Simulation summary

Compound & Space group & Functional & ρph(300 K) along the best-conducting direction (r2SCAN, SOC-corrected where applicable) [μΩ·cm] \\
\hline
RhPd & R-3m & DFT (r2SCAN) & 10.99 \\
AlB2-type ZrB2 & P6/mmm & DFT (r2SCAN) & 4.84 \\